Calculated properties

Q: What does r²SCAN give for Mg5Pd (P4/mmm)?
A: The unit cell volume is 121.1 Å³, the number of formula units Z is 1 and the volume per atom is 20.19 Å³.

Task: estimate the DFT-LDA result for Ag1 Cs6 Cu1 O2 (P-6m2).
Answer: cell volume V (10 atoms) 348.8 Å³

Q: What does r²SCAN give for As3 Fe4 Ge1 (Pm)?
A: The conventional cell volume is 111.7 Å³, the number of atoms in the cell is 8 and the volume per atom is 13.96 Å³.

Q: What does GGA-PBEsol give for Cd5 Si6 Ti1 Y3 (P31m)?
A: The volume of the conventional unit cell (15 atoms) is 321.8 Å³.

Q: What does MACE-MPA-0 (machine-learned potential) give for As1 Ga1 In1 N1 (R3m)?
A: The unit cell volume (hexagonal axes, Z = 6) is 467.6 Å³ and the volume per atom is 19.49 Å³.

Q: What does r2SCAN+rVV10 give for Bi1 In1 Se5 W1 (P1)?
A: The unit cell volume (32 atoms) is 811.5 Å³.

Task: estimate the r²SCAN result for Chevrel-type CdMo6S8.
Answer: volume of the unit cell (hexagonal axes, Z = 3) 831.6 Å³

Task: estimate the r2SCAN+rVV10 result for Ba8 In8 O19 (Cm).
Answer: cell volume 1201 Å³, number of atoms in the cell 70 and volume per atom 17.16 Å³

Q: What does r²SCAN give for In(OH)3 (Cc)?
A: The conventional cell volume (Z = 4) is 244.2 Å³.

Task: estimate the r²SCAN result for pyrite-type platinum diantimonide (Pa-3).
Answer: volume of the conventional unit cell 275.1 Å³ and number of formula units Z 4

Task: estimate the r²SCAN result for B4 Be1 Ti2 (Immm).
Answer: unit cell volume (14 atoms) 129.4 Å³

Q: What does r²SCAN give for B1 Nb1 Ru1 (Pmma)?
A: The conventional cell volume is 218.9 Å³ and the number of formula units Z is 6.

Q: What does r2SCAN+rVV10 give for As1 Ba1 Cl1 Sr1 (R3m)?
A: The conventional cell volume (hexagonal axes, 12 atoms) is 398.9 Å³.

Task: estimate the r2SCAN+rVV10 result for Ag2 In2 S1 Se3 (C2).
Answer: conventional cell volume 423.0 Å³, number of formula units Z 2 and volume per atom 26.44 Å³

Q: What does r²SCAN give for Ag5 Sn1 (C2/m)?
A: The volume of the conventional unit cell is 219.3 Å³ and the number of formula units Z is 2.

Q: What does GGA-PBEsol give for Be1 Cd4 Se2 Te3 (Cm)?
A: The conventional cell volume is 579.8 Å³ and the number of atoms in the cell is 20.

Q: What does r²SCAN give for Cu1 F6 Pd2 (P21/c)?
A: The unit cell volume is 472.0 Å³ and the number of formula units Z is 4.

Q: What does r²SCAN give for Ga1 Ir1 Rh1 Zn1 (F-43m)?
A: The unit cell volume is 215.7 Å³ and the number of formula units Z is 4.

Q: What does HSE give for α-silver orthovanadate?
A: The unit cell volume (Z = 4) is 493.1 Å³.

Q: What does r2SCAN+rVV10 give for As1 Ba1 K1 (F-43m)?
A: The unit cell volume is 466.8 Å³ and the number of atoms in the cell is 12.

Q: What does HSE give for Cl6 In1 Pb1 Y1 (P312)?
A: The cell volume V (9 atoms) is 312.7 Å³ and the volume per atom is 34.75 Å³.

Q: What does r²SCAN give for As4 Hf1 Ni2 Pd2 Zr2 (Pm)?
A: The unit cell volume is 189.4 Å³ and the number of formula units Z is 1.

Task: estimate the PET-OMat-S (machine-learned potential) result for Al1 Ga1 In2 Te4 (Cm).
Answer: conventional cell volume (16 atoms) 529.6 Å³

Task: estimate the GGA-PBE result for Er1 Fe5 Hf4 Sn5 (R3m).
Answer: unit-cell volume (hexagonal axes) 920.7 Å³, number of atoms in the cell 45 and volume per atom 20.46 Å³